ZrF$_4$(001) slab in P2$_1$/c, film thickness 11.5 Å | DFT (PBEsol) | surface IP 9.96 eV
CsBa$_2$YI$_8$ in P2/m | r2SCAN+rVV10 | mean Cs Bader volume 40.1 Å³ | mean Ba Bader volume 30.8 Å³ | mean Y Bader volume 16.1 Å³ | mean I Bader volume 57.4 Å³
Y2Ir2Cu in C2/c | r2SCAN meta-GGA | formation energy from the elements -0.68 eV per atom
Zr$_2$Ni$_2$AlSb in I-42d | HSE06 + spin-orbit coupling | Seebeck coefficient along a at zero doping and T = 600 K -294 μV/K | Seebeck coefficient along a at zero doping and T = 900 K -246 μV/K | c-axis Seebeck coefficient α$_c$ (undoped, T = 600 K) -618 μV/K | c-axis Seebeck coefficient α$_c$ (undoped, T = 900 K) -435 μV/K
CsRb$_4$F$_5$ in C2/m, neutral F-site vacancy (next to 1 Cs and 5 Rb), simulation box of 30 atoms | HSE06 hybrid DFT | avg. 1NN radial relaxation around the defect (+ outward, − inward) 0.112 Å | greatest distance moved by any host atom 0.123 Å
KDyS$_2$ in R-3m, Zr-for-Dy substitution | r2SCAN+rVV10 with HSE06 band edges (remark: further charges may be stable) | zero-phonon line (ZPL) for hole capture at q = 0 2.43 eV | Franck–Condon shift for hole capture at charge 0 0.42 eV | mean phonon energy ħω for hole capture at q = 0 33 meV | lower-bound estimate of the Huang–Rhys parameter S for hole trapping in charge state 0 12.8 | ΔE$_b$ (classical, nonradiative hole capture, q = 0) 2.38 eV | emission maximum assuming radiative hole capture by a center of charge 0 2.01 eV
crystalline V$_3$Ir/a-ZrO$_2$ stack, with 2 interfacial O atoms per nm² | r2SCAN meta-GGA (remark: a learned potential made the glass; this method failed its lab check) | WF_eff 3.927 eV
Ti$_8$GeSi$_7$ in P-1 | r2SCAN meta-GGA | single-crystal elastic constant C24 0.1 GPa | single-crystal elastic constant C25 0.1 GPa | single-crystal elastic constant C26 20.3 GPa | single-crystal elastic constant C34 0.1 GPa | single-crystal elastic constant C35 -0.1 GPa | single-crystal elastic constant C36 -16.2 GPa
Cd$_5$Be$_3$Se$_6$Te$_2$ in R3m | PET-MAD-S 1.6 (machine-learned potential) | compression modulus 49 GPa
Li$_4$CuP$_6$O$_{18}$ in P1 | r2SCAN+U | energy above hull (E$_{hull}$) 37 meV per atom | calculated density 2.40 g/cc
defect chalcopyrite HgGa$_2$Se$_4$ | HSE06 + spin-orbit coupling | a-axis electrical conductivity per relaxation time σ/τ of the undoped material at 900 K 8.1e-05 ×10¹⁸ per Ω m s | σ$_c$/τ (undoped, 900 K) 5.2e-05 ×10¹⁸ per Ω m s
alpha-SnO in P4/nmm, In on Sn's site next to In on Sn's site | HSE06 hybrid DFT | M$_{tot}$ (q = 0) 0 μB | M$_{tot}$ (q = -1) 1 μB | M$_{tot}$ (q = -2) 0 μB